First-principles data

HgZn(SeCN)4 (I-4) by r²SCAN → unit cell volume 623.0 Å³, number of atoms in the cell 28
LiAgAl2S4 (I-4) by r2SCAN+rVV10 → cell volume (Z = 2) 324.3 Å³